According to Boltzmann equation in r2SCAN, Sc12Co6Al (Im-3) (temperature: 300) has an average phonon linewidth-to-frequency ratio at 300 K from the Boltzmann transport equation with r2SCAN of 2.21 % and a relative coherence contribution to the lattice thermal conductivity at 300 K (BTE, r2SCAN) of 13.89 %.
At the Boltzmann equation in r2SCAN+rVV10 level, Ag2HgSnTe4 (#82) (temperature: 300) shows an average phonon linewidth-to-frequency ratio at 300 K from the Boltzmann transport equation with r2SCAN of 5.89 % and a relative coherence contribution to the lattice thermal conductivity at 300 K (BTE, r2SCAN) of 15.03 %.